Computed values

Crystal & Symmetry & System & Method & Remark & Result \\
\hline
SiSbSe3 & R-3 & - & r2SCAN+D3(BJ) & - & ρ 4.875 g/cc; mean nearest-neighbour (NN) spacing 2.409 Å; lattice parameter a 6.695 Å; unit-cell edge length c 20.36 Å; mean Se NN distance 2.288 Å \\
Sn2SO2 & Cm & - & r2SCAN+rVV10 & doubtful: the cell and its end members may not have kept one structure & mixing energy relative to Sn2O3 and Sn2S3 in the C2/m structure 49.39 meV atom⁻¹ \\
barium gold bismuth arsenide Ba2Au2BiAs & P-6m2 & - & r2SCAN+rVV10 & - & V/N 29.8 A^3/atom \\
rubidium potassium indium bromide Rb2KInBr4 & P2/m & uniaxial ε_[001] = +2%, ε⊥ = 0 & r²SCAN & - & lowest ω_opt(Γ) (< 0 if imaginary) 23.78 cm⁻¹; relative permittivity εr (electronic contribution, averaged over directions) 2.899; long-wavelength index of refraction (isotropic average) 1.703 \\